Calculated properties

Within SevenNet-l3i5 (machine-learned potential), tetragonal Ag<sub>2</sub>AlFeS<sub>4</sub> (space group I-4) is found to have an elastic constant C44 of 18.93 GPa, a highest zone-centre vibration of the computed cell of 378.0 cm⁻¹, a Poisson's ratio (Hill average) of 0.372, a longitudinal speed of sound in a polycrystal of 4.335 km/s, a transverse speed of sound in a polycrystal of 1.956 km/s and an elastic Debye temperature of 234.9 K.
tetragonal KNaP<sub>2</sub>Zn<sub>2</sub> (space group P4mm) was studied in PET-OMat-S (machine-learned potential), where its elastic constant C44 equals 14.39 GPa, its Poisson's ratio (Hill average) equals 0.220, its longitudinal speed of sound in a polycrystal equals 3.781 km/s, its transverse speed of sound in a polycrystal equals 2.265 km/s and its elastic Debye temperature equals 267.1 K.
trigonal C<sub>8</sub>Si<sub>5</sub>Ta<sub>3</sub> (space group P3m1) was studied in MACE-MPA-0 (machine-learned potential), where its elastic constant C44 equals 56.75 GPa, its Poisson's ratio (Hill average) equals 0.310, its longitudinal speed of sound in a polycrystal equals 6.489 km/s, its transverse speed of sound in a polycrystal equals 3.402 km/s and its elastic Debye temperature equals 494.6 K.
Within WC, cubic Pt<sub>3</sub>Ru (space group Pm-3m) is found to have an elastic constant C44 of 152.2 GPa, a Poisson's ratio (Hill average) of 0.328, a longitudinal speed of sound in a polycrystal of 4.889 km/s, a transverse speed of sound in a polycrystal of 2.472 km/s and an elastic Debye temperature of 337.0 K.
Within MACE-MPA-0 (machine-learned potential), tetragonal HfPtRh<sub>2</sub> (space group P4/mmm) is found to have an elastic constant C44 of 147.9 GPa, a Poisson's ratio (Hill average) of 0.285, a longitudinal speed of sound in a polycrystal of 4.938 km/s, a transverse speed of sound in a polycrystal of 2.709 km/s and an elastic Debye temperature of 358.6 K.
Within PET-OMat-S (machine-learned potential), AgAu5P (space group P4/mmm) is found to have an elastic constant C44 of 15.21 GPa, a Poisson's ratio (Hill average) of 0.432, a longitudinal speed of sound in a polycrystal of 3.007 km/s, a transverse speed of sound in a polycrystal of 1.040 km/s and an elastic Debye temperature of 133.7 K.
Within PET-MAD-S 1.6 (machine-learned potential), rhombohedral LaSSeY (space group R3m) is found to have an elastic constant C44 of 56.98 GPa, a Poisson's ratio (Hill average) of 0.309, a longitudinal speed of sound in a polycrystal of 4.766 km/s, a transverse speed of sound in a polycrystal of 2.506 km/s and an elastic Debye temperature of 286.0 K.
rhombohedral CdHg<sub>3</sub>SeTe<sub>3</sub> (space group R3m) was studied in Stillinger-Weber (force field), where its elastic constant C44 equals 15.38 GPa, its Poisson's ratio (Hill average) equals 0.333, its longitudinal speed of sound in a polycrystal equals 2.975 km/s, its transverse speed of sound in a polycrystal equals 1.490 km/s and its elastic Debye temperature equals 156.3 K.
Within PET-MAD-S 1.6 (machine-learned potential), tetragonal Ru<sub>2</sub>Ti<sub>3</sub>W (space group P4/mmm) is found to have an elastic constant C44 of 64.62 GPa, a Poisson's ratio (Hill average) of 0.299, a longitudinal speed of sound in a polycrystal of 5.311 km/s, a transverse speed of sound in a polycrystal of 2.842 km/s and an elastic Debye temperature of 383.2 K.
Within MACE-MPA-0+D3(BJ) (machine-learned potential), rhombohedral AlLuS<sub>6</sub>Y<sub>2</sub> (space group R3) is found to have an elastic constant C44 of 36.56 GPa, a Poisson's ratio (Hill average) of 0.339, a longitudinal speed of sound in a polycrystal of 5.253 km/s, a transverse speed of sound in a polycrystal of 2.596 km/s and an elastic Debye temperature of 310.5 K.
rhombohedral AuGaLaNi (space group R3m) was studied in SevenNet-0 (machine-learned potential), where its elastic constant C44 equals 26.80 GPa, its Poisson's ratio (Hill average) equals 0.374, its longitudinal speed of sound in a polycrystal equals 3.739 km/s, its transverse speed of sound in a polycrystal equals 1.679 km/s and its elastic Debye temperature equals 205.6 K.
Within EAM (force field), tetragonal FeNi<sub>5</sub>Pd<sub>2</sub> (space group I4/mmm) is found to have an elastic constant C44 of 87.18 GPa, a Poisson's ratio (Hill average) of 0.340, a longitudinal speed of sound in a polycrystal of 4.763 km/s, a transverse speed of sound in a polycrystal of 2.346 km/s and an elastic Debye temperature of 341.4 K.